DFT results

compound & space group & method & remark & result \\
\hline
orthorhombic silver perrhenate (AgReO₄) & Imma, #74 & r2SCAN meta-GGA & - & volume of the conventional unit cell (Z = 12) 1457 Å³ \\
rhombohedral potassium thallium calcium bromide KTlCa₂Br₆ & R3, #146 & HSE06 hybrid DFT & - & volume of the conventional unit cell (hexagonal axes, Z = 3) 1073 Å³ \\
tetragonal scandium nickel borocarbide (ScNi₂B₂C) & P4/mmm, #123 & r2SCAN meta-GGA & - & volume of the conventional unit cell 59.28 Å³; number of formula units Z 1 \\
monoclinic Rb₂InGe₄As₇ & Cm, #8 & r2SCAN+rVV10 & - & volume of the conventional unit cell (Z = 2) 770.3 Å³; volume per atom 27.51 Å³ \\
ScPt5Te2 & I4/mmm & r2SCAN meta-GGA & - & volume of the conventional unit cell 313.6 Å³; number of atoms in the cell 16; volume per atom 19.60 Å³ \\
rhombohedral copper tin antimonide Cu₄SnSb & R3̄m, #166 & r2SCAN meta-GGA & - & volume of the conventional unit cell (hexagonal axes, Z = 3) 302.0 Å³ \\
monoclinic Li₃HF₂ & C2/c, #15 & DFT-LDA & - & volume of the conventional unit cell 186.5 Å³; number of formula units Z 4 \\
orthorhombic Au-Zn-Ga compound Au₁₄ZnGa & Cmmm, #65 & r2SCAN meta-GGA & - & volume of the conventional unit cell (32 atoms) 550.7 Å³; volume per atom 17.21 Å³ \\
orthorhombic Y-Sc-Ag compound YScAg₄ & Cmmm, #65 & r2SCAN meta-GGA & - & volume of the conventional unit cell (12 atoms) 238.9 Å³; volume per atom 19.91 Å³ \\
orthorhombic PbBiO₂(IO₃) & Aem2, #39 & r2SCAN+rVV10 & - & volume of the conventional unit cell 1164 Å³; number of atoms in the cell 64 \\
orthorhombic germanium (Ge) & Cmcm, #63 & GFN1-xTB (tight binding) & - & volume of the conventional unit cell 623.4 Å³; number of atoms in the cell 24 \\
tetragonal Mg₄ZrGeO₈ & I4̄, #82 & r2SCAN meta-GGA & - & volume of the conventional unit cell (28 atoms) 362.3 Å³ \\
Sn4Br7Cl & Pm & r2SCAN+rVV10 & - & volume of the conventional unit cell 360.5 Å³; number of atoms in the cell 12 \\
tetragonal lanthanum yttrium indium oxide La₂Y₂In₂O & I4/mmm, #139 & r2SCAN meta-GGA & - & volume of the conventional unit cell (14 atoms) 384.5 Å³ \\
Rb2NaInCl6 & Fm-3m & revTPSS & - & volume of the conventional unit cell (Z = 4) 1173 Å³ \\
TiW2Mo2C5 & P3m1 & DFT (PBEsol) & - & volume of the conventional unit cell (10 atoms) 102.6 Å³ \\
BaCa2(AsO4)2 & R-3 & r2SCAN meta-GGA & - & volume of the conventional unit cell (hexagonal axes) 527.3 Å³; number of atoms in the cell 39; volume per atom 13.52 Å³ \\
rhombohedral ordered HgTe₀.₈S₀.₂ & R3m, #160 & HSEsol & - & volume of the conventional unit cell (hexagonal axes, 30 atoms) 963.3 Å³ \\
SrGaAlTe4 & P4/nbm & r2SCAN+D3(BJ)-ATM & - & volume of the conventional unit cell 459.8 Å³; number of atoms in the cell 14; volume per atom 32.84 Å³ \\
monoclinic In₄Bi₃PS₄ & Cm, #8 & PET-OMAD-S (machine-learned potential) & - & volume of the conventional unit cell 645.4 Å³; number of formula units Z 2 \\
gold (Au) & - & DFT (PBE) & - & volume of the conventional unit cell 72.87 Å³; number of atoms in the cell 4 \\
orthorhombic barium lead sulfide BaPbS₃ & Pnma, #62 & r2SCAN meta-GGA & - & volume of the conventional unit cell 521.2 Å³; number of atoms in the cell 20 \\
monoclinic LaCN₂I & P2₁/m, #11 & r2SCAN+rVV10 & - & volume of the conventional unit cell (10 atoms) 184.3 Å³; volume per atom 18.43 Å³ \\
orthorhombic Ga₄AlP₄As & Imm2, #44 & GFN1-xTB (tight binding) & - & volume of the conventional unit cell 449.7 Å³; number of formula units Z 2 \\
MnP-type MoAs & Pnma & HSE06 hybrid DFT & - & volume of the conventional unit cell (8 atoms) 127.0 Å³ \\
galena (PbS) & Fm-3m & PW91 & - & volume of the conventional unit cell 215.9 Å³; number of atoms in the cell 8 \\
CrU2N3 & Immm & r2SCAN meta-GGA & - & volume of the conventional unit cell (12 atoms) 155.6 Å³ \\
monoclinic iron niobium sulfide FeNb₂S₆ & Cm, #8 & rVV10 & - & volume of the conventional unit cell 337.6 Å³; number of atoms in the cell 18 \\
In4(P2S6)3 & P21/c & RPBE & it relaxed far from the starting structure & volume of the conventional unit cell (Z = 2) 1704 Å³ \\
hexagonal magnesium sulfide (MgS) & P6₃mc, #186 & PET-MAD-S 1.6 (machine-learned potential) & - & volume of the conventional unit cell 272.5 Å³; number of atoms in the cell 12 \\
TlCuHfTe3 & Cmcm & r2SCAN+rVV10 & - & volume of the conventional unit cell 665.3 Å³; number of formula units Z 4; volume per atom 27.72 Å³ \\
Ti4Pt4SiGe3 & P-43m & r2SCAN meta-GGA & - & volume of the conventional unit cell 208.5 Å³; number of formula units Z 1 \\